Calculated properties

## PdCo<sub>2</sub> (P-3m1, trigonal)
MACE-MPA-0 (machine-learned potential) results
volume of the conventional unit cell (Z = 1): 37.95 Å³
volume per atom: 12.65 Å³

## MgHgO2 (Pmmn)
r2SCAN results
volume of the conventional unit cell: 99.12 Å³
number of atoms in the cell: 8
volume per atom: 12.39 Å³

## LiGa (Pm-3m, cubic)
r2SCAN results
volume of the conventional unit cell: 29.82 Å³
number of formula units Z: 1

## InGa<sub>7</sub>Sb<sub>8</sub> (F-43m, cubic)
HSE06+D3 results
volume of the conventional unit cell (64 atoms): 1812 Å³

## FeGa2Sn (P-4)
r2SCAN results
volume of the conventional unit cell: 1567 Å³
number of atoms in the cell: 80

## YIr<sub>2</sub> (P6<sub>3</sub>/mmc, hexagonal)
r2SCAN results
volume of the conventional unit cell (12 atoms): 213.7 Å³

## cubic hafnium dioxide (Fm-3m, cubic)
LDA results
volume of the conventional unit cell (12 atoms): 123.9 Å³

## TiAl<sub>2</sub> (Pmmn, orthorhombic)
PBEsol results
volume of the conventional unit cell: 97.54 Å³
number of atoms in the cell: 6